Simulation summary

- C2 Mo1 Si1 [R3m], (11-20) slab, 7.8 Å film: PET-OMAD-S (machine-learned potential) surface energy σ 2.15 J/m^2